First-principles data

Task: estimate the DFT (r2SCAN) result for orthorhombic La₆Ga₂Sn in Immm.
Answer: unit cell volume (Z = 4) 1174 Å³

Q: What does hybrid DFT (HSE06) give for MgZrPdAg in F-43m?
A: The volume of the unit cell is 290.9 Å³, the number of formula units Z is 4 and the volume per atom is 18.18 Å³.

Q: What does DFT (PBEsol) give for monoclinic Pb₂Ge₃C in Cm?
A: The volume of the unit cell is 285.4 Å³ and the number of formula units Z is 2.

Q: What does SevenNet-0 (machine-learned potential) give for rhombohedral LiLuC₂O₆ in R3̄?
A: The conventional cell volume (hexagonal axes) is 323.8 Å³, the number of formula units Z is 3 and the volume per atom is 10.79 Å³.

Task: estimate the HSE06+D3 result for Cu2O(SO4) in C2/m.
Answer: conventional cell volume 375.7 Å³ and number of atoms in the cell 32

Q: What does PBE+U give for trigonal Na₂MnF₆ in P3̄m1?
A: The cell volume is 370.7 Å³ and the number of formula units Z is 3.

Task: estimate the DFT (r2SCAN) result for δ-TiCu in P4/mmm.
Answer: volume of the conventional unit cell (Z = 1) 27.98 Å³

Task: estimate the DFT (r2SCAN) result for monoclinic ordered PbSe₀.₆Te₀.₄ in C2/m.
Answer: cell volume V 631.0 Å³ and number of atoms in the cell 20

Task: estimate the r2SCAN+rVV10 result for monoclinic AuSbF₂ in C2/m.
Answer: unit cell volume 296.5 Å³ and number of formula units Z 4

Task: estimate the DFT (PBEsol) result for Sc6Bi2SbSe3 in C2/m.
Answer: cell volume V (Z = 2) 538.4 Å³ and volume per atom 22.43 Å³

Q: What does hybrid DFT (HSE06) give for tetragonal TiCoAg in I4mm?
A: The conventional cell volume is 86.35 Å³ and the number of formula units Z is 2.

Task: estimate the PET-OMat-S (machine-learned potential) result for AlInGa2P3As in Pm.
Answer: cell volume (8 atoms) 183.2 Å³

Q: What does DFT (PBEsol) give for triclinic K₂InBiI₅Br in P1?
A: The unit-cell volume (Z = 1) is 438.6 Å³ and the volume per atom is 43.86 Å³.

Task: estimate the HSE12s result for monoclinic Mg₂HfS₃O in Cm.
Answer: cell volume V 295.1 Å³ and number of formula units Z 2

Q: What does optB88-vdW give for orthorhombic Re₅In in Cmmm?
A: The conventional cell volume (12 atoms) is 190.0 Å³.

Q: What does DFT (PBEsol) give for RuO2 in Fm-3m?
A: The unit cell volume is 108.6 Å³ and the number of formula units Z is 4.

Q: What does PET-OMAD-S (machine-learned potential) give for hexagonal PtAl₆Ge₂ in P6̄2m?
A: The unit cell volume is 150.1 Å³, the number of atoms in the cell is 9 and the volume per atom is 16.67 Å³.

Task: estimate the DFT (r2SCAN) result for tetragonal CrPd₆Zn in P4/mmm.
Answer: conventional cell volume 116.9 Å³, number of formula units Z 1 and volume per atom 14.61 Å³

Task: estimate the DFT (r2SCAN) result for trigonal ordered Sn₁.₅Si₁.₅Pb in P3m1.
Answer: conventional cell volume 244.1 Å³, number of atoms in the cell 8 and volume per atom 30.51 Å³

Task: estimate the DFT (r2SCAN) result for RaSnWO6 in P-1.
Answer: conventional cell volume (72 atoms) 1166 Å³

Q: What does DFT (r2SCAN) give for tetragonal Nb₂RhCo in P4/mmm?
A: The unit-cell volume is 58.96 Å³ and the number of atoms in the cell is 4.

Q: What does PET-OMat-S+D3(BJ) (machine-learned potential) give for Ti3GeO8 in Cm?
A: The cell volume V is 273.0 Å³ and the number of atoms in the cell is 24.

Task: estimate the DFT (PBEsol) result for CSi2 in P3m1.
Answer: conventional cell volume (Z = 2) 75.83 Å³ and volume per atom 12.64 Å³

Task: estimate the r2SCAN+D3(BJ) result for monoclinic SnZrS₂Se₂ in C2/m.
Answer: unit cell volume 297.0 Å³ and number of formula units Z 2